Zr7Sn15TaTcO48 (P1) by r2SCAN => heat of formation -2.34 eV atom⁻¹
monoclinic NbSn2Se6 (C2/m) by rVV10 => heat of formation -0.43 eV atom⁻¹